Calculated properties

crystal; space group; system; theory; remark; result
Ta8Nb5; P-1; -; r²SCAN; -; "mean Bader basin volume (Ta) 18.6 Å³; mean Bader basin volume (Nb) 17.1 Å³"
SnMoO4(101); I41md; terminated by Sn over O and, on the other side, terminated by O over MoO2, O and Mo; r²SCAN; -; "mean surface energy 0.97 J/m²; mean tensile surface stress averaged over directions 0.8 N/m"
Mg3MnH7; P63/mmc; -; r²SCAN; -; bulk modulus 69 GPa
AlN; -; zirconium–germanium complex (Zr(Al)–Ge(Al)); PBE0; the host may rearrange around Ge_Al–Zr_Al(-2); binding energy (positive if they attract) (Ge_Al(-1) + Zr_Al(-1) → Ge_Al–Zr_Al(-2)) 1.28 eV
ordered InP0.5As0.25Sb0.25; Cm; selenium substituting for arsenic (Se(As)) (site 2 of 2), substituted fraction x = 1/6; r2SCAN+SOC; doubtful: it includes the strain energy of another functional's geometry; substitution energy 0.11 eV
BaSr2Sb2; P-3m1; -; HSE06 with spin–orbit coupling; -; undoped Seebeck coefficient (900 K) -347 μV/K
BeSb2; C2/c; -; r2SCAN+rVV10; -; "bulk over shear modulus 1.53; longitudinal sound speed 4.45 km/s; transverse sound speed 2.63 km/s; mean sound speed 2.92 km/s; Debye temperature 294 K; minimum lattice thermal conductivity 0.62 W/(m K)"
TlCoBr4; P-1; -; r2SCAN+U+rVV10; -; "electrons per atom (filled shells, Tl 6s) 1.6; band centre from the Fermi level (filled shells, Tl 6s) -4.66 eV; electrons per atom (filled shells, Tl 6p) 1.1; electrons per atom (filled shells, Co 3d) 7.3; band centre from the Fermi level (filled shells, Co 3d) -4.09 eV; electrons per atom (filled shells, Br 4p) 5.4"
SrNb; Pbcm; -; r²SCAN; the magnetic order is undecided; magnetic moment 0.03 μB/atom
BaAg6Bi2; P4/mmm; -; r2SCAN+rVV10; -; "interband ε2 (3 eV) 14; interband ε2 (5 eV) 5.0"
TaRuGe; P-6m2; -; r²SCAN; -; "shear modulus 93.9 GPa; Young's modulus 249 GPa; Poisson ratio 0.32; density 12.9 g/cm³; hydrostatic bulk modulus 235 GPa; universal anisotropy index 0.74"
amorphous Ge16As9P7Se68 (at.%); -; -; r2SCAN+rVV10; "a learned potential made the glass; its conductivities tend to be high"; "Cahill-Pohl minimum thermal conductivity at 300 K 0.26 W/(m K); Cahill-Pohl minimum thermal conductivity at high temperature 0.27 W/(m K); longitudinal speed of sound 2.23 km/s; transverse speed of sound 1.21 km/s"
ScNbO4; Pnc2; Zr on Sc's site; HSE; further charges may be stable; "transition level above valence band (+1/0) 4.14 eV; transition level below conduction band (+1/0) 0.78 eV"
Tl3SbS3; R3m; interstitial hydrogen (H(i)), in the growth environment that most promotes this defect; r2SCAN+rVV10 with HSE06 band edges; -; formation energy with Fermi level in mid gap 1.15 eV
Lu2NS; P63/mmc; (20-23) surface; r²SCAN; -; surface energy 1.43 J/m2
BaNiIn4; Cmcm; -; r²SCAN; -; "elastic constant (C11) 94.8 GPa; elastic constant (C12) 29.2 GPa; elastic constant (C13) 44.4 GPa; elastic constant (C22) 80.4 GPa; elastic constant (C23) 27.3 GPa; elastic constant (C33) 85.4 GPa"
Ba2RhZn3Sn4; P-4m2; -; r²SCAN; -; "plasma frequency 4.33 eV; rms Fermi velocity 5.84 ×10⁵ m/s; resistivity times mean free path 17.6 ×10⁻¹⁶ Ω m²; lowest plasma frequency 2.42 eV; highest plasma frequency 5.02 eV; resistivity times mean free path along best axis 13.4 ×10⁻¹⁶ Ω m²"
magnesium diboride contact to AlGaN2(0001); -; -; r²SCAN; -; interface energy 1.19 J/m²
Sn3S2Se2Te2; P3m1; -; r2SCAN+rVV10; -; density of states within about 0.2 eV of the Fermi level 0.216 states/eV per atom
ScTa3O9; C2/c; -; HSE; -; "calculated least direct gap 5.40 eV; calculated band gap with spin-orbit coupling 5.35 eV"
Ba2LuNbO6; Fm-3m; electrons; HSE06 with spin–orbit coupling; -; "Seebeck coefficient at 600 K (doping 1e+18 per cm³) -728 μV/K; Seebeck coefficient at 600 K (doping 1e+19 per cm³) -530 μV/K; Seebeck coefficient at 600 K (doping 1e+20 per cm³) -332 μV/K; Seebeck coefficient at 600 K (doping 1e+21 per cm³) -143 μV/K"
SrCuIn4; Cmcm; -; r²SCAN; -; bulk modulus 50 GPa
Sr3AlSb3; Cmce; -; r2SCAN+rVV10; without LO-TO splitting; highest zone-center phonon 307 cm-1
MgHf3Pd4; P4/mmm; -; r²SCAN; -; "mean Bader charge (Mg) 1.58 e; mean Bader charge (Hf) 1.65 e; mean Bader charge (Pd) -1.63 e"
SmMgTl; P-62m; -; r²SCAN; -; "interband ε2 (3 eV) 13; interband ε2 (5 eV) 7.4"
Ba5Sb2OSe; P4/mmm; n-type carriers; r2SCAN with spin–orbit coupling; The undoped crystal's own electrons and holes change the coefficient by 10 μV/K or more up to 10¹⁸ per cm³ at 900 K, and the second set's often at heavier doping and lower temperature too. Those values hang on the gap, and on giving electrons and holes the same relaxation time. r2SCAN usually makes a gap too narrow; "Seebeck coefficient at 600 K (doping 1e+18 per cm³) -447 μV/K; Seebeck coefficient at 600 K (doping 1e+19 per cm³) -255 μV/K; Seebeck coefficient at 600 K (doping 1e+20 per cm³) -107 μV/K; Seebeck coefficient at 600 K (doping 1e+21 per cm³) -79 μV/K"
ordered In0.4Al0.6P0.2As0.8; I-4m2; sheared by +2.4% between the [001] and [100] axes; GGA-PBEsol; without LO-TO splitting; highest zone-center phonon 402 cm-1
InCrBr3; P21/c; -; r2SCAN+U+rVV10; -; "energy above hull 3 meV/atom; density 4.77 g/cm³"
CuHgPu2O8; Pm; -; r²SCAN; -; "sizes of spin moments (with spin-orbit coupling, Cu) 0.61 μB; sizes of spin moments (with spin-orbit coupling, Pu) 1.69 μB"
AsSe; P21/c; -; rev-vdW-DF2; -; hole mass (harmonic mean over directions) 0.737 m_e
Ti5Mo3; Im-3m; -; r2SCAN+rVV10; -; volume 15.9 Å³/atom
C6H10BaNiO11; Cc; -; r2SCAN+U+rVV10; -; "electron mass (at 19° from c) 18 m_e; electron mass (along b) 34 m_e; electron mass (at 19° from the normal to the bc plane) 36 m_e"